r2SCAN+U run on ordered Cs₀.₅K₀.₅VF₃ (P6₃/mmc) finished: unit cell volume = 317.4 Å³, number of atoms in the cell = 20, volume per atom = 15.87 Å³